Calculated properties

formula & symmetry & method & result \\
\hline
Zr2TeSe & Imma & HSE06+D3(BJ) & volume of the conventional unit cell 339.3 Å³; number of formula units Z 4; volume per atom 21.20 Å³ \\
Re25Ge4 & I-43m & r²SCAN & unit cell volume 871.7 Å³; number of atoms in the cell 58 \\
orthorhombic RbCaF3 & - & vdW-DF3-opt2 & unit cell volume (Z = 4) 348.6 Å³ \\
SnSi7C8 & R3m, rhombohedral & GGA-PBE & unit cell volume (hexagonal axes) 537.0 Å³; number of atoms in the cell 48 \\
RbInCrF4 & Cccm, orthorhombic & r2SCAN+U & volume of the unit cell 574.8 Å³; number of atoms in the cell 28 \\
BaCaLa2Rh & P4/mmm, tetragonal & r²SCAN & volume of the unit cell 192.9 Å³; number of atoms in the cell 5; volume per atom 38.59 Å³ \\
RuOs2Pd4 & C2/m, monoclinic & BEEF-vdW & volume of the conventional unit cell (14 atoms) 209.9 Å³; volume per atom 14.99 Å³ \\
Tl2Hg5Te8 & I-4m2 & r2SCAN+rVV10 & unit cell volume 1058 Å³; number of atoms in the cell 30 \\
ScSe & P-6m2, hexagonal & HSE12+SOC & unit cell volume (2 atoms) 40.75 Å³ \\
inverse spinel NiFe2O4 & Imma & GGA-PBEsol & conventional cell volume 276.4 Å³; number of atoms in the cell 28 \\
FeRh4PtGa2 & P4/mmm, tetragonal & GGA-PBEsol & cell volume V (Z = 1) 108.5 Å³ \\
Y3Ir2In3 & P-62m, hexagonal & r²SCAN & volume of the unit cell (Z = 1) 183.1 Å³; volume per atom 22.89 Å³ \\
A15 Nb3Al & Pm-3n & GGA-PBEsol & unit cell volume 136.1 Å³; number of atoms in the cell 8; volume per atom 17.01 Å³ \\
Ga2NP & P3m1 & GGA-PBEsol & unit cell volume 62.05 Å³; number of formula units Z 1; volume per atom 15.51 Å³ \\
LuZr3N4 & Cmmm, orthorhombic & GGA-PBEsol & unit cell volume (16 atoms) 192.2 Å³ \\
NaCl-type HfC & - & r²SCAN & conventional cell volume 99.92 Å³; number of atoms in the cell 8 \\
TaFe2 & P63/mmc & B3LYP & conventional cell volume (12 atoms) 171.8 Å³ \\
Ni6In5Sn & R32, rhombohedral & r²SCAN & cell volume V (hexagonal axes, 36 atoms) 621.3 Å³ \\
SrAu4As4 & I4/m & GGA-PBEsol & unit cell volume (Z = 2) 406.2 Å³ \\
Sb6SeTe8 & C2/m, monoclinic & HSE06+D3 & cell volume V 948.7 Å³; number of formula units Z 2 \\
Cu2GaScO4 & P-3m1, trigonal & SevenNet-0 (machine-learned potential) & unit cell volume (8 atoms) 97.94 Å³; volume per atom 12.24 Å³ \\
Mg2TiAl & P4/mmm, tetragonal & MACE-MPA-0 (machine-learned potential) & unit cell volume 74.10 Å³; number of formula units Z 1; volume per atom 18.53 Å³ \\
GdCoSi3 & Fmm2, orthorhombic & PET-OMat-S (machine-learned potential) & unit-cell volume 317.1 Å³; number of formula units Z 4 \\
chalcopyrite MgSnP2 & - & rMS-RPBEl & cell volume 410.1 Å³; number of atoms in the cell 16 \\